C1 Si3 [#187], +2.25% biaxial strain in the (0001) plane by DFT (PBEsol) => lowest ω_opt(Γ) (< 0 if imaginary) 76.57 cm-1
film of Mg(0001) on SrHg(111) by r²SCAN+rVV10 => work of separation per unit area 1.24 J/m^2, shortest distance across the interface 2.78 angstrom, ΔΦ (Mg relative to SrHg) 0.799 eV
Ni1 V1 [#123] by DFT (r2SCAN) (remark: metallic, and in good metals electrons carry most of the heat) => K/G 2.45, longitudinal wave speed cL 6.65 km/s, S-wave velocity VS 3.42 km/s, average sound velocity 3.83 km/s, θD 504 K, amorphous limit of the lattice thermal conductivity 1.5 W/m-K
Cu1 Mg1 O4 Rh1 [#74], at 300 K by DFT (r2SCAN) => frequency at 50% cumulative lattice thermal conductivity 65 cm-1, frequency at 90% cumulative lattice thermal conductivity 173 cm-1
Ru1 Si3 Th1 [#107] by DFT (r2SCAN) => rigidity modulus 70.8 GPa, E 181 GPa, transverse contraction ratio 0.28, ρ_calc 7.83 g cm⁻³, K 137 GPa, AU 0.05
Ni5 O15 Sr6 [#155] by r²SCAN+U => V/N 12 Å3/atom
Ba1 Ca1 S2 [#194] by DFT (r2SCAN) => ρ_calc 3.54 g cm⁻³, energy above the lowest-energy combination of other phases 229 meV atom⁻¹, E_coh 4.72 eV atom⁻¹
C₉H₁₄N₂O₂S₂ [#2] by r²SCAN+rVV10 => electron occupation of the 2p subshell per nitrogen atom 3.1, VBM-referenced center of mass of the occupied N 2p partial DOS -5.95 eV, electron occupation of the 3p subshell per sulfur atom 4.4, VBM-referenced center of mass of the occupied S 3p partial DOS -1.43 eV